Simulation summary

Crystal  Space group  Functional  σ_abs/V for a small spherical nanoparticle in water at λ = 400–700 nm [μm²/μm³]  σ_abs/V for a small spherical nanoparticle in water at λ = 700–1350 nm [μm²/μm³]
AgIn3Sn2S8  R3m  r2SCAN meta-GGA  5.2  3.4
Ir₃Ga₂S₂  R3̄m, #166  r2SCAN meta-GGA  13  3.1
CsAgCl₃  I4/mmm, #139  r2SCAN+rVV10  17  34
W₈Cr  I4/mmm, #139  r2SCAN meta-GGA  10  5.0
Ca4RhAu3  R-3m  r2SCAN meta-GGA  41  4.9
YMgSi₂  Pnma, #62  r2SCAN meta-GGA  12  5.2
Sr₆Zn₅Al  Cmmm, #65  r2SCAN meta-GGA  35  7.5
Mg₆Ag₅Bi  Immm, #71  r2SCAN meta-GGA  12  2.6